Compound & Symmetry & Method & Result \\
\hline
CGeN8Si4 & R3m, #160 & PET-OMAD-S (machine-learned potential) & volume of the unit cell (hexagonal axes) 357.3 Å³; number of atoms in the cell 42 \\
Sr2ZrTiO6 & Pmm2 & DFT (r2SCAN) & volume of the unit cell (10 atoms) 133.0 Å³ \\